First-principles data

Compound & Space group & System & Theory & Remark & Result \\
\hline
ZnIn2Te3Se & P1 & missing selenium atom, at the chemical potential limit most favorable to the defect & r2SCAN+rVV10 with HSE06 band edges & further charges may be stable & ΔEf(q = +2) with the Fermi energy at the VBM 1.25 eV; ΔEf(q = +1) with the Fermi energy at the VBM 1.78 eV; ΔEf(q = 0) with the Fermi energy at the VBM 1.52 eV; ΔEf(q = -1) with the Fermi energy at the VBM 3.04 eV; ΔEf(q = -2) with the Fermi energy at the VBM 4.40 eV; ΔEf(q = -3) with the Fermi energy at the VBM 6.83 eV \\
CdGa9Sb9Se & R3m & - & r2SCAN with independent particles and HSE06's gap, where absorption reaches 1 per μm & 0.32 eV above the gap & optical absorption edge taken at α = 1 μm⁻¹ 1.13 eV \\